formula, symmetry, theory, remark, mixing energy relative to SrNa2S2 and SrNa2Se2 in the P-3m1 structure [meV/atom]
ordered SrNa2Se1.5S0.5, Cm, PBEsol+D3(BJ), doubtful: it includes the strain energy of another functional's geometry, 3.626